First-principles data

According to GFN1-xTB (tight binding), wurtzite gallium monophosphide has a unit cell volume (Z = 2) of 90.13 Å³ and a volume per atom of 22.53 Å³.
At the PBE level, hexagonal TmNi3Ga2 in P6/mmm shows a unit-cell volume (18 atoms) of 266.4 Å³.
At the LAK level, tetragonal SrHfIr2Al in I-4m2 shows a unit cell volume of 212.7 Å³ and a number of formula units Z of 2.
At the PBEsol level, triclinic Ga6AsP3Sb2 in P1 shows a unit cell volume of 276.4 Å³ and a number of atoms in the cell of 12.
According to r2SCAN, monoclinic Ba3CrNb32O56 in Pm has a conventional cell volume (Z = 1) of 1151 Å³ and a volume per atom of 12.51 Å³.
According to PET-OMat-S (machine-learned potential), orthorhombic NbCu2 in Immm (remark: doubtful: it relaxed to a cell whose proportions differ from the given one's by over 8%) has a conventional cell volume of 84.15 Å³ and a number of atoms in the cell of 6.
According to r2SCAN, Rb2NaIrF6 in Fm-3m has a volume of the conventional unit cell (Z = 4) of 615.2 Å³.
At the PBEsol level, cubic Si4GeC3 in P-43m shows a cell volume V of 100.8 Å³ and a number of atoms in the cell of 8.
At the PBEsol level, hexagonal ordered InGa0.5Al0.5S3 in P-6m2 shows a cell volume V of 206.3 Å³, a number of atoms in the cell of 10 and a volume per atom of 20.63 Å³.
According to PBEsol+D3, rock-salt InAs in Fm-3m has a volume of the conventional unit cell (Z = 4) of 176.1 Å³.
According to r2SCAN, rhombohedral NiCo2CuAl4 in R-3m has a unit cell volume (hexagonal axes, Z = 3) of 282.3 Å³.
At the PET-MAD-S 1.6+D3(BJ) (machine-learned potential) level, monoclinic calcium dicarbide-III shows a unit cell volume (12 atoms) of 194.4 Å³.
At the r2SCAN level, Zn2SnSiP4 in I-4 shows a conventional cell volume of 330.9 Å³ and a number of formula units Z of 2.
At the r2SCAN level, orthorhombic Sr2ZrO4 in Pbam shows a unit-cell volume (14 atoms) of 209.7 Å³.
According to PBEsol, cubic CrFe4Co in F-43m (remark: doubtful) has a unit cell volume of 264.9 Å³ and a number of formula units Z of 4.
According to r2SCAN, cubic CrFe3Te4 in P-43m (remark: doubtful) has a unit cell volume of 204.9 Å³, a number of formula units Z of 1 and a volume per atom of 25.61 Å³.